Computed values

[r²SCAN] IrPdB in Fdd2, orthorhombic: phonon energy below which half of the resistivity at 77 K lies = 10 meV
[r²SCAN] ZrNbB₄ in P6/mmm, hexagonal: phonon energy below which half of the resistivity at 77 K lies = 26 meV
[PBEsol + spin-orbit coupling] Hf₄C₃N in Pm3̄m, cubic: phonon energy below which half of the resistivity at 77 K lies = 17 meV
[r²SCAN] heazlewoodite (Ni₃S₂): phonon energy below which half of the resistivity at 77 K lies = 19 meV
[r²SCAN] Ti₂In₂N in R3̄m, rhombohedral: phonon energy below which half of the resistivity at 77 K lies = 16 meV
[r²SCAN] TaW in Cmmm, orthorhombic: phonon energy below which half of the resistivity at 77 K lies = 17 meV
[r²SCAN] BaPd3Ag2 in P6/mmm: phonon energy below which half of the resistivity at 77 K lies = 7.6 meV
[r²SCAN] PrNi₂B₂C in I4/mmm, tetragonal: phonon energy below which half of the resistivity at 77 K lies = 16 meV
[r²SCAN] Y4Rh9Ge5 in R-3m: phonon energy below which half of the resistivity at 77 K lies = 10 meV
[PBEsol + spin-orbit coupling] WN in Cm: phonon energy below which half of the resistivity at 77 K lies = 14 meV
[PBEsol + spin-orbit coupling] PtAg₇ in Fm3̄m, cubic: phonon energy below which half of the resistivity at 77 K lies = 12 meV
[r²SCAN] La₂Ni₂GeAs in P6̄m2, hexagonal: phonon energy below which half of the resistivity at 77 K lies = 12 meV